ZrSi2 (zirconium disilicide) (space group Cmcm, no. 63); r2SCAN meta-GGA; density 4.87 g/cm³; cohesive energy 5.67 eV/atom; states at Fermi level 0.213 per eV per atom [measured: density = 4.83 g/cm³]